With hybrid DFT (HSE06), we obtain for orthorhombic CsSmCdTe3 (Cmcm, no. 63) (remark: without spin-orbit coupling) a HSE06 minimum same-k energy spacing from the lowest conduction band to the next near the conduction band minimum (up to 5 eV) of 0.16 eV.